CsTl₂F₃ [P3₁]
functional: r2SCAN
crystallographic density D_x: 6.41 g/cc
cohesion energy: 3.42 eV per atom

VPt₂ [Cmcm]
functional: r2SCAN
crystallographic density D_x: 16.81 g/cc
energy above the convex hull of competing phases: 15 meV/atom
total density of states (TDOS) at E_F: 0.55 per eV per atom